crystal, functional, remark, Schottky barrier height for electrons [eV], Schottky barrier height for holes [eV]
NiP3/Si(001) interface, r2SCAN with HSE06 band edges, this method failed its lab check, 0.30, 0.81
PbCl2(001) [Pnma] contacted by BiTi8O7(010) [Cmmm], r2SCAN+rVV10 with HSE06 band edges, this method failed a lab check: a barrier's change between two metals on one substrate, 0.617, 3.64